DFT results

K2MnW3O12 in R-3m; r²SCAN with spin–orbit coupling; spin magnetization 0.14 T
Hf3Co8Pd in R3m; r²SCAN with spin–orbit coupling; spin magnetization 0.76 T
Mn2Co2NiPtGa2 in P-4m2; r²SCAN with spin–orbit coupling; spin magnetization 1.18 T
TiV4Fe5 in P4/mmm; r²SCAN with spin–orbit coupling; spin magnetization 0.34 T
LaSc2Ni9 in R-3m; r²SCAN with spin–orbit coupling; spin magnetization 0.11 T
Ca2Co5C4 in Fmmm; r²SCAN with spin–orbit coupling; spin magnetization 0.08 T
TiNi6Ga in P4/mmm; r²SCAN with spin–orbit coupling; spin magnetization 0.07 T